First-principles data

Within r2SCAN with HSE06 band edges, Er on Zr's site in ZrOS in P213 (in the growth that favours it most) (remark: further charges may be stable) is found to have a formation energy (charge 0, Fermi level at VBM) of 1.84 eV and a formation energy (charge -1, Fermi level at VBM) of 2.07 eV.
Within HSE06, Be on Si's site next to Sc on Si's site in 4H-SiC in P63mc (remark: Be_Si–Sc_Si(+1) can rearrange into a lower defect; Be_Si–Sc_Si can rearrange into a lower defect; shallow levels aren't counted) is found to have a highest charge state in which the defect is stable of 1 e.
GeAs$_{2}$Te$_{4}$ in Pnma was studied in r2SCAN+rVV10, where its average volume per atom equals 29.2 Å3/atom.
Within r2SCAN+rVV10, BaEuPBr in R3m is found to have a V$_{zz}$(Ba) of 0.52 ×10²¹ V/m², a Ba-site field-gradient asymmetry parameter of 0.00, a modulus of the barium nuclear quadrupole coupling e²Qq/h of 2.99 MHz, a highest Ba NQR frequency of 1.50 MHz, a V$_{zz}$(Eu) of 8.52 ×10²¹ V/m² and a Eu-site field-gradient asymmetry parameter of 0.00.
Within r2SCAN shifted to the HSE06 gap, Rb$_{3}$Y(BO$_{3}$)$_{2}$ in P$\bar{3}$m1 is found to have a refractive index for 589 nm light polarised normal to the c axis of 1.68 and a c-axis refractive index at 589 nm of 1.63.
Ba$_{3}$La$_{6}$CoIr$_{2}$ in P$\bar{3}$1m was studied in GGA-PBEsol (remark: without LO-TO splitting), where its highest Γ-point phonon frequency equals 143 cm⁻¹.
N incorporated on the Se sublattice in Cu$_{2}$HgGeTe$_{2}$Se$_{2}$ in C2 (in the growth that favours it most) was studied in r2SCAN+rVV10 with HSE06 band edges, where its formation energy (charge 0, Fermi level at VBM) equals 2.80 eV and its formation energy (charge -1, Fermi level at VBM) equals 2.86 eV.
GaNbO4 in Pnc2 (at 600 K) was studied in r²SCAN, where its cubic anharmonicity of the forces at classical thermal amplitudes as a percentage of the harmonic term equals 19, its 4ph percentage of the scattering rate of heat-carrying modes equals 11 and its coherence contribution to lattice thermal conductivity in percent equals 32.
Within r²SCAN, ZrNbCo in Fmmm is found to have a mean Bader charge on zirconium atoms of 1.04 e, a mean Bader charge on niobium atoms of 0.35 e and a mean Bader charge on cobalt atoms of -1.39 e.
Within r²SCAN, the (100) face of antiperovskite Sc$_{3}$AlC in Pm$\bar{3}$m (Sc$_{2}$C termination above ScAl) is found to have an electron work function of 3.36 eV.
BiInS$_{3}$ in P2$_{1}$/m (at 300 K) was studied in r2SCAN+rVV10, where its frequency ω at which the normalized cumulative κ$_{L}$ reaches 50% equals 29 cm⁻¹ and its frequency ω at which the normalized cumulative κ$_{L}$ reaches 90% equals 126 cm⁻¹.
CaLaV2O6 in Pm was studied in r2SCAN+U, where its rigidity modulus equals 95.4 GPa, its Young's modulus equals 244 GPa, its Poisson's coefficient ν equals 0.28, its crystal density equals 5.46 g/cm^3, its bulk modulus of elasticity equals 186 GPa and its Ranganathan–Ostoja-Starzewski anisotropy index equals 0.07.
U(PO$_{4}$)Cl in Cmcm was studied in r2SCAN+U and HSE06, where its ε$_{s}$ equals 13.4.
An atomically thin sheet of ZnTe in R$\bar{3}$m (2 layers) was studied in LDA, where its cleavage energy equals 0.25 J/m^2.
Within r²SCAN, ScHfAl$_{2}$ in Cmmm is found to have an absolute value of the spin moment μ$_{S}$ at the Sc site (SOC included) of 0.30 Bohr magnetons.
Within r2SCAN+U+rVV10, MnO$_{2}$ in R$\bar{3}$m is found to have an electron DOS effective mass of 2.4 m0, an electron effective density of states (Nc) at room temperature of 9.5e+19 cm^-3, an energy of the next same-spin conduction band above the lowest conduction band of 1.02 eV, an energy distance to the bottom of the conduction band of opposite spin of 0.54 eV, a hole effective mass m$_{h}$* of 2.7 m0 and a m$_{dh}$* of 7.1 m0.